Calculated properties

compound & space group & case & method & result \\
\hline
Mg2AgGeTe4 & I-42m & neutral Mg interstitial, 32-atom cell & GGA-PBEsol & density of states within about 0.4 eV of the Fermi level 0.177 states/eV per atom \\
rubidium chromium neptunium sulfide (Rb3CrNp2S6) & C2/m, #12 & - & r²SCAN+rVV10 & hole mass (along b) 1.8 m_e; hole mass (along a) 2.0 m_e \\
InAl3P2Sb2 & R3m & - & PET-OMat-S (machine-learned potential) & lowest optical phonon at the zone centre (negative if imaginary) 40.28 cm⁻¹ \\
BaSiAs2O8 & C2/m, #12 & - & SevenNet-0 (machine-learned potential) & lowest optical phonon at the zone centre (negative if imaginary) 62.52 cm⁻¹ \\
half-Heusler HfIrSb & - & - & r²SCAN+rVV10 with the gap of HSE06, with independent particles & film's extinction coefficient k at 248 nm 1.77; film's refractive index n at 248 nm 3.19 \\
HfCo5B2 & Immm & - & r2SCAN meta-GGA & reflectance (450 nm) 57 %; reflectance (550 nm) 57 %; reflectance (633 nm) 58 %; reflectance (650 nm) 58 % \\
manganese aluminum nitride (MnAl3N4) & P-4m2, #115 & - & r2SCAN meta-GGA & density 3.72 g/cm³; energy above competing phases 108 meV/atom; cohesive energy 5.41 eV/atom; states at Fermi level 0.06 per eV per atom \\
zinc beryllium sulfide (ZnBeS2) & I-42d, #122 & - & r2SCAN meta-GGA & quadrupole coupling size (Be) 0.051 MHz; highest NQR line (Be) 0.025 MHz; field gradient Vzz (S) -0.71 ×10²¹ V/m²; field gradient's asymmetry (S) 0.28; quadrupole coupling size (S) 1.19 MHz; highest NQR line (S) 0.602 MHz \\
CaScAuSn intermetallic & F-43m, #216 & - & r2SCAN meta-GGA & wavelength (dip in reflectance) 630 nm; reflectance (dip in reflectance) 44 % \\
Rb2PuHCl6 & P-1 & - & HSE06 hybrid DFT & theoretical band gap 3.6 eV \\
strontium scandium vanadium oxide (Sr2ScV2O9) & P21/m, #11 & (10-2) surface plane, on: anion & r²SCAN+U & adsorption energy of H on an anion -0.40 eV \\
RaMn2O(PO4)2 & C2, #5 & - & r²SCAN+U & electron mass (along a) 14 m_e; electron mass (along b) 16 m_e \\
SrCaTeSe & R3m, #160 & La on the Ca site (La_{Ca}), Δμ at the growth limit of lowest defect ΔHf & r²SCAN+rVV10 with HSE06 band edges & formation energy with Fermi level in mid gap -0.52 eV \\
CrNiRh2 intermetallic & I4/mmm, #139 & - & r2SCAN meta-GGA & plasma frequency 5.28 eV; rms Fermi velocity 3.65 ×10⁵ m/s; resistivity times mean free path 6.88 ×10⁻¹⁶ Ω m²; lowest plasma frequency 4.59 eV; highest plasma frequency 5.59 eV; resistivity times mean free path along best axis 6.16 ×10⁻¹⁶ Ω m² \\
La4YN5 & I4 & - & r2SCAN meta-GGA & vibrational free energy (50 K) 41 meV/atom; vibrational free energy (100 K) 38 meV/atom; vibrational free energy (200 K) 23 meV/atom; vibrational free energy (298 K) -2 meV/atom; vibrational free energy (600 K) -120 meV/atom; vibrational free energy (1000 K) -334 meV/atom \\
arsenopyrite-type RuSbTe & P21/c, #14 & - & AMSET without the carriers' screening of phonons (r²SCAN's bands fitted to HSE06's, with spin-orbit coupling) & mobility of electrons at 300 K by AMSET 13 cm²/(V s); peak power factor with electrons at 300 K by AMSET 23.9 μW/(cm K²); Seebeck coefficient with 10¹⁹ electrons per cm³ at 300 K by AMSET -469 μV/K; peak figure of merit with electrons at 300 K for an assumed lattice 0.43; mobility of electrons at 300 K by AMSET along the second-best axis 11 cm²/(V s); rate at which polar phonons scatter electrons in the pure crystal at 300 K 43.5 per ps \\
InGe2SbTe6 & R3 & temperature: 300 & r²SCAN+rVV10 & lattice thermal conductivity in its best direction at 300 K by the Boltzmann equation in r2SCAN 2.02 W/(m K); mean lattice thermal conductivity with one isotope of each element at 300 K by the Boltzmann equation in r2SCAN 1.60 W/(m K); share of the heat-carrying phonons' scattering that is by four-phonon collisions at 300 K by the Boltzmann equation in r2SCAN 6.0 %; free path beyond which half of the heat is carried at 300 K by the Boltzmann equation in r2SCAN 42.5 nm; lattice thermal conductivity along a at 300 K by the Boltzmann equation in r2SCAN 2.02 W/(m K); lattice thermal conductivity along b at 300 K by the Boltzmann equation in r2SCAN 2.02 W/(m K) \\
scandium bismuth antimonide (Sc4BiSb3) & Pm-3m, #221 & interstitial H atom (H_{i}) & r²SCAN+rVV10 & binding energy of one added H atom -1.07 eV; volume that one added H atom takes up 0.3 Å³; change of the cell's net moment with one H atom added 0.00 μB \\
Sn5GeSi4C2 & Cm, #8 & ε_biax = +2% in the (001) plane & HSE06 hybrid DFT & theoretical band gap 0.0 eV \\
Ca4LaO(BO3)3 & Cm, #8 & electron transport & HSE06 + spin-orbit coupling & Seebeck coefficient at 300 K (doping 1e+18 per cm³) -443 μV/K; Seebeck coefficient at 300 K (doping 1e+19 per cm³) -253 μV/K; Seebeck coefficient at 300 K (doping 1e+20 per cm³) -125 μV/K; Seebeck coefficient at 300 K (doping 1e+21 per cm³) -33 μV/K \\
Nd2Ni5B4 & C2/m & - & r2SCAN meta-GGA & bulk modulus 157 GPa \\
cesium silver iridium chloride (Cs2AgIrCl6) & Fm-3m, #225 & - & MS2 & theoretical band gap 0.9 eV \\
Ga5PAsSb3 & R3m & - & r²SCAN0+SOC & theoretical band gap 0.7 eV \\
Ni6Zn2Al intermetallic & P-62m, #189 & - & r2SCAN meta-GGA & absorption of a small sphere in water (400 to 700 nm) 24 μm²/μm³; absorption of a small sphere in water (700 to 1350 nm) 4.9 μm²/μm³ \\